{"compound": "okayamalite (Ca₂SiB₂O₇)", "method": "DFT (r2SCAN)", "B-site V_zz [×10²¹ V/m²]": -1.33, "η_Q(B)": 0.47, "abs(C_Q) for B [MHz]": 1.30, "frequency of the uppermost B NQR line [MHz]": 0.675}
{"compound": "Sc₃Zr₃CuTe₂", "space_group": "No. 189", "method": "DFT (r2SCAN)", "Te-site V_zz [×10²¹ V/m²]": -5.34, "η_Q(Te)": 0.00}
{"compound": "C6H6BIO2", "space_group": "P-1", "method": "r²SCAN+rVV10", "B-site V_zz [×10²¹ V/m²]": 3.09, "η_Q(B)": 0.37, "abs(C_Q) for B [MHz]": 3.03, "frequency of the uppermost B NQR line [MHz]": 1.55, "I-site V_zz [×10²¹ V/m²]": 105, "η_Q(I)": 0.10}
{"compound": "ScAgGe", "space_group": "P-6m2", "method": "DFT (r2SCAN)", "Ag-site V_zz [×10²¹ V/m²]": -2.17, "η_Q(Ag)": 0.00, "Ge-site V_zz [×10²¹ V/m²]": 12.0, "η_Q(Ge)": 0.00, "abs(C_Q) for Ge [MHz]": 57.1, "frequency of the uppermost Ge NQR line [MHz]": 9.51}
{"compound": "TiPd₆Hg", "space_group": "No. 123", "method": "DFT (r2SCAN)", "Ti-site V_zz [×10²¹ V/m²]": -0.57, "η_Q(Ti)": 0.00, "abs(C_Q) for Ti [MHz]": 3.43, "frequency of the uppermost Ti NQR line [MHz]": 0.735}
{"compound": "Ca₄PdGe₃", "space_group": "No. 25", "method": "DFT (r2SCAN)", "Pd-site V_zz [×10²¹ V/m²]": -5.66, "η_Q(Pd)": 0.42, "abs(C_Q) for Pd [MHz]": 90.3, "frequency of the uppermost Pd NQR line [MHz]": 26.2}
{"compound": "Ho₃Al₅O₁₂", "space_group": "No. 230", "method": "DFT (r2SCAN)", "O-site V_zz [×10²¹ V/m²]": 2.55, "η_Q(O)": 0.92, "abs(C_Q) for O [MHz]": 1.58, "frequency of the uppermost O NQR line [MHz]": 0.423}
{"compound": "rubidium hypophosphite (RbH₂PO₂)", "space_group": "No. 62", "method": "DFT (r2SCAN)", "Rb-site V_zz [×10²¹ V/m²]": 2.71, "η_Q(Rb)": 0.49, "abs(C_Q) for Rb [MHz]": 8.74, "frequency of the uppermost Rb NQR line [MHz]": 4.54, "P-site V_zz [×10²¹ V/m²]": -1.94, "η_Q(P)": 0.23}
{"compound": "TlFeBr₃", "space_group": "No. 62", "method": "r²SCAN+U+rVV10", "Tl-site V_zz [×10²¹ V/m²]": -3.68, "η_Q(Tl)": 0.18, "Fe-site V_zz [×10²¹ V/m²]": 17.4, "η_Q(Fe)": 0.08}
{"compound": "Y₆Mg₅Sb", "space_group": "No. 65", "method": "DFT (r2SCAN)", "Sb-site V_zz [×10²¹ V/m²]": 2.77, "η_Q(Sb)": 0.40, "abs(C_Q) for Sb [MHz]": 36.4, "frequency of the uppermost Sb NQR line [MHz]": 10.6}
{"compound": "Rb2Pt2Cd", "space_group": "R-3m", "method": "r²SCAN+rVV10", "Rb-site V_zz [×10²¹ V/m²]": -4.25, "η_Q(Rb)": 0.00, "abs(C_Q) for Rb [MHz]": 13.7, "frequency of the uppermost Rb NQR line [MHz]": 6.86, "Cd-site V_zz [×10²¹ V/m²]": 22.9, "η_Q(Cd)": 0.00}
{"compound": "Li₃Sc(BO₃)₂", "space_group": "No. 14", "method": "DFT (r2SCAN)", "Sc-site V_zz [×10²¹ V/m²]": -2.36, "η_Q(Sc)": 0.47, "abs(C_Q) for Sc [MHz]": 12.5, "frequency of the uppermost Sc NQR line [MHz]": 2.63, "B-site V_zz [×10²¹ V/m²]": 2.76, "η_Q(B)": 0.04}
{"compound": "C₈H₁₆CdCl₄N₆O₂", "space_group": "No. 2", "method": "r²SCAN+rVV10", "Cd-site V_zz [×10²¹ V/m²]": 4.80, "η_Q(Cd)": 0.18}
{"compound": "Pb₂OClF", "space_group": "No. 67", "method": "DFT (r2SCAN)", "Cl-site V_zz [×10²¹ V/m²]": -0.94, "η_Q(Cl)": 0.18, "abs(C_Q) for Cl [MHz]": 1.86, "frequency of the uppermost Cl NQR line [MHz]": 0.933, "F-site V_zz [×10²¹ V/m²]": -0.99, "η_Q(F)": 0.38}
{"compound": "NaMoP2O7", "space_group": "P21/c", "method": "r²SCAN+U", "Na-site V_zz [×10²¹ V/m²]": -0.88, "η_Q(Na)": 0.46, "abs(C_Q) for Na [MHz]": 2.22, "frequency of the uppermost Na NQR line [MHz]": 1.15, "Mo-site V_zz [×10²¹ V/m²]": -0.67, "η_Q(Mo)": 0.57}
{"compound": "MgMn₈Si₁₀O₃₀", "space_group": "No. 1", "method": "r²SCAN+U", "Mg-site V_zz [×10²¹ V/m²]": -2.46, "η_Q(Mg)": 0.27, "abs(C_Q) for Mg [MHz]": 11.8, "frequency of the uppermost Mg NQR line [MHz]": 3.50}
{"compound": "C₄H₈AgN₃S", "space_group": "No. 11", "method": "r²SCAN+rVV10", "S-site V_zz [×10²¹ V/m²]": 21.0, "η_Q(S)": 0.11, "abs(C_Q) for S [MHz]": 35.3, "frequency of the uppermost S NQR line [MHz]": 17.7}
{"compound": "CaCuCl₃", "space_group": "No. 15", "method": "r²SCAN+rVV10", "Cu-site V_zz [×10²¹ V/m²]": 9.14, "η_Q(Cu)": 0.04, "abs(C_Q) for Cu [MHz]": 48.6, "frequency of the uppermost Cu NQR line [MHz]": 24.3}
{"compound": "C₂H₅KN₃O₃PS₂", "space_group": "No. 2", "method": "r²SCAN+rVV10", "K-site V_zz [×10²¹ V/m²]": 1.63, "η_Q(K)": 0.08, "abs(C_Q) for K [MHz]": 2.38, "frequency of the uppermost K NQR line [MHz]": 1.19, "P-site V_zz [×10²¹ V/m²]": 4.78, "η_Q(P)": 0.98}
{"compound": "Y₂InAlC", "space_group": "No. 123", "method": "DFT (r2SCAN)", "Y-site V_zz [×10²¹ V/m²]": -13.6, "η_Q(Y)": 0.08, "In-site V_zz [×10²¹ V/m²]": 0.39, "η_Q(In)": 0.00, "abs(C_Q) for In [MHz]": 7.25, "frequency of the uppermost In NQR line [MHz]": 1.21}
{"compound": "NiAu₂Sn₄", "space_group": "No. 166", "method": "DFT (r2SCAN)", "Ni-site V_zz [×10²¹ V/m²]": -1.86, "η_Q(Ni)": 0.02, "abs(C_Q) for Ni [MHz]": 7.30, "frequency of the uppermost Ni NQR line [MHz]": 3.65}
{"compound": "LiSr₂IO₆", "space_group": "No. 12", "method": "DFT (r2SCAN)", "Li-site V_zz [×10²¹ V/m²]": 0.013, "η_Q(Li)": 0.93, "abs(C_Q) for Li [MHz]": 0.013, "frequency of the uppermost Li NQR line [MHz]": 0.007, "Sr-site V_zz [×10²¹ V/m²]": -1.63, "η_Q(Sr)": 0.56}
{"compound": "Zr₂NbMoC₄", "space_group": "No. 160", "method": "DFT (r2SCAN)", "Nb-site V_zz [×10²¹ V/m²]": 0.55, "η_Q(Nb)": 0.00, "abs(C_Q) for Nb [MHz]": 4.25, "frequency of the uppermost Nb NQR line [MHz]": 0.709, "Mo-site V_zz [×10²¹ V/m²]": -4.98, "η_Q(Mo)": 0.00}
{"compound": "TlBaVS4", "space_group": "P21/m", "method": "r²SCAN+rVV10", "Tl-site V_zz [×10²¹ V/m²]": 1.94, "η_Q(Tl)": 0.55, "Ba-site V_zz [×10²¹ V/m²]": -6.48, "η_Q(Ba)": 0.57, "abs(C_Q) for Ba [MHz]": 37.0, "frequency of the uppermost Ba NQR line [MHz]": 19.4}